| Crystal | Symmetry | System | Method | Result |
|---|---|---|---|---|
| C8H16N2O8S2 | P21/c | - | r²SCAN+rVV10 | magnitude of C_Q(S) 7.78 MHz; highest ν_NQR(S) 3.91 MHz |
| VS (vanadium(II) sulfide) | Pnma | (010) facet, 7.9 Å slab | DFT (r2SCAN) | surface energy per unit area 1.25 J m-2 |
| TiTa2Mo | F-43m | - | rSCAN | electronic DOS in a window of about ±0.2 eV centered on the Fermi energy 1.441 states/eV per atom; average band velocity magnitude at E_F 4.712 10⁵ m/s |
| Cd2P3Cl | C2/c | - | HSE06 + SOC | intrinsic charge-carrier density (n_i, 900 K) 4.8e+14 cm⁻³ |
| Hf2ZrTaN4 | Pmm2 | - | r²SCAN+SOC | enthalpy of formation -1.69 eV atom⁻¹ |
| NiFe2(PO4)2 | P21/c | temperature: 600 K | r²SCAN+U | lattice thermal conductivity along the a axis 2.9 W m-1 K-1; lattice thermal conductivity along the b axis 3.8 W m-1 K-1; lattice thermal conductivity along the c axis 2.8 W m-1 K-1 |
| ordered Cd0.5Zn0.5SnSb2 | I-4 | - | DFT (r2SCAN) | magnetic moment 0.00 μB per atom |
| Fe8Co2Ge | C2/m | - | DFT (r2SCAN) | logarithmic volume derivative of the magnetic moment 0.59; bulk modulus −V(∂P/∂V) 167 GPa |
| Li3Zn2SbO6 | C2/m | nitrogen substituting for oxygen (N_O), crystallographic position 8j, x/a = 0.23, y/b = 0.34, z/c = 0.74 | r²SCAN with HSE06 band edges | zero-phonon line (ZPL) for electron capture at q = 0 2.57 eV |
| Sc2N3 | P-3m1 | - | DFT (r2SCAN) | enthalpy of formation -0.64 eV atom⁻¹ |
| ordered ScRh2In0.5Al0.5(100) surface | P4/mmm | outermost layer ScRh2Al, subsurface ScRh2In | DFT (r2SCAN) | work function φ 4.29 eV |
| Ti3VC2As2 | P3m1 | - | DFT (r2SCAN) | density of states at the Fermi energy 0.59 per eV per atom |
| PbGe2Si3N8 | R-3m | - | DFT (r2SCAN) | frequency of the lowest Γ-point optical mode (negative values denote imaginary frequencies) 123.2 cm-1; mean κ_lat (T = 300 K) 17.28 W m-1 K-1; in-plane (⊥ c) lattice thermal conductivity at room temperature 16.20 W m-1 K-1; c-axis phonon thermal conductivity κ_ph at room temperature 19.44 W m-1 K-1; isotopically pure lattice thermal conductivity κ_pure at room temperature, averaged over x, y and z 17.56 W m-1 K-1 |
| ordered SrIn1.5Al0.5 | P3m1 | - | DFT (r2SCAN) | optical absorption per unit volume of a small spherical particle in water between 400 and 700 nm 12 μm²/μm³; optical absorption per unit volume of a small spherical particle in water between 700 and 1350 nm 1.5 μm²/μm³ |
| Tl4Ru6O19 | R3 | - | DFT (r2SCAN) | D_calc 7.37 g/cc; energy above the lowest-energy combination of other phases 90 meV atom⁻¹; cohesive energy (E_coh) 4.40 eV atom⁻¹; DOS at the Fermi level 0.19 per eV per atom |
| UIrGa5 | P4/mmm | - | DFT (r2SCAN) | largest sphere-integrated spin magnetisation 2.21 μB |